First-principles data

1. monoclinic ScLuF6 (P2/m): DFT (r2SCAN) volume of the conventional unit cell (8 atoms) 103.1 Å³, volume per atom 12.89 Å³
2. rhombohedral In5N2As2Sb (R3m): DFT (LDA) unit cell volume (hexagonal axes) 697.6 Å³, number of atoms in the cell 30
3. rhombohedral ordered SnSe0.5Te0.5 (R-3m): DFT (PBEsol) unit cell volume (hexagonal axes, 12 atoms) 343.1 Å³, volume per atom 28.59 Å³
4. tetragonal ScPt6Ga (P4/mmm): SevenNet-l3i5 (machine-learned potential) cell volume V 126.0 Å³, number of formula units Z 1, volume per atom 15.75 Å³
5. tetragonal PbMoF6 (I4/m): DFT (PBEsol) unit cell volume 326.1 Å³, number of atoms in the cell 16, volume per atom 20.38 Å³
6. orthorhombic SrHfPt2 (Cmmm): DFT (PBEsol) unit-cell volume 167.2 Å³, number of formula units Z 2, volume per atom 20.91 Å³
7. monoclinic MnFe3Ni6 (P21/m): DFT (r2SCAN) volume of the unit cell (20 atoms) 224.5 Å³
8. HfTiAu8Zn6 (Cmmm): DFT (PBEsol) cell volume 509.1 Å³, number of atoms in the cell 32
9. Sr6SnSiNF (F-43m): hybrid DFT (HSE06) conventional cell volume (Z = 4) 1103 Å³, volume per atom 27.57 Å³
10. hexagonal SrZnSi (P63/mmc): HISS volume of the conventional unit cell 143.6 Å³, number of formula units Z 2
11. trigonal ZnGeCS (P3m1): DFT (LDA) cell volume V 58.17 Å³, number of atoms in the cell 4
12. B2PSb (P-4m2): rSCAN cell volume (Z = 1) 58.25 Å³, volume per atom 14.56 Å³
13. BaGe2 (R-3m): optPBE-vdW unit cell volume (hexagonal axes, Z = 3) 273.6 Å³, volume per atom 30.40 Å³
14. trigonal Li6CaPb2 (P-3m1): DFT (r2SCAN) conventional cell volume (9 atoms) 179.6 Å³
15. YTiPt6 (P4/mmm): MACE-MPA-0 (machine-learned potential) unit cell volume (8 atoms) 132.2 Å³
16. monoclinic KAuTe2 (C2/m): r²SCAN+rVV10 cell volume (Z = 2) 288.9 Å³
17. orthorhombic Ti5Os (Cmmm): DFT (r2SCAN) unit cell volume (Z = 2) 196.0 Å³
18. CaGe2Sn3O6 (Cm): DFT (PBEsol) conventional cell volume 394.4 Å³, number of atoms in the cell 24
19. tetragonal CoMnS2 (I-42d): DFT (r2SCAN) conventional cell volume 311.2 Å³, number of atoms in the cell 16
20. trigonal GaB2P2Sb (P3m1): hybrid DFT (HSE06) volume of the unit cell (6 atoms) 99.33 Å³
21. hexagonal BaGaSi (P-6m2): DFT (r2SCAN) unit cell volume 80.20 Å³, number of atoms in the cell 3
22. monoclinic CrRu5 (Cm): DFT (PBEsol) conventional cell volume 156.3 Å³, number of formula units Z 2
23. CaCdCo6F16 (I422): r²SCAN+U unit cell volume (48 atoms) 541.0 Å³, volume per atom 11.27 Å³
24. I-Cu2MoS4: r²SCAN+rVV10 cell volume (14 atoms) 290.5 Å³
25. orthorhombic ScO(IO3) (Pnma): r²SCAN+D4 unit cell volume (Z = 4) 375.4 Å³
26. rhombohedral KNO3 (R3m): r²SCAN+D3(BJ) unit-cell volume (hexagonal axes, Z = 3) 216.2 Å³, volume per atom 14.41 Å³
27. hexagonal WC: DFT (r2SCAN) unit cell volume (Z = 1) 20.83 Å³
28. rhombohedral YAlSe3 (R-3c): SevenNet-l3i5 (machine-learned potential) unit-cell volume (hexagonal axes, Z = 6) 700.7 Å³
29. NiZrTe2 (Cmce): r²SCAN+rVV10 conventional cell volume 791.0 Å³, number of atoms in the cell 32
30. Ho5CuS4 (I4/m): DFT (r2SCAN) unit-cell volume 420.0 Å³, number of formula units Z 2
31. orthorhombic Cd3IBr5 (Pmn21): HSE06+D3 unit cell volume 526.3 Å³, number of formula units Z 2
32. orthorhombic SnSi4Ge5 (Imm2): GFN1-xTB (tight binding) cell volume V 478.0 Å³, number of formula units Z 2